First-principles data

[DFT-PBEsol] trigonal AlSiO3 (P-31m): cell volume V (Z = 2) = 113.8 Å³, volume per atom = 11.38 Å³
[PBE+U] Li2TiWO6 (P4/m): volume of the conventional unit cell (Z = 1) = 108.8 Å³
[DFT-PBEsol] trigonal ZrSn2O6 (P-31m): unit cell volume (9 atoms) = 110.1 Å³
[DFT-r2SCAN] monoclinic Pd2AsSe (P2_1/c): cell volume (Z = 4) = 290.5 Å³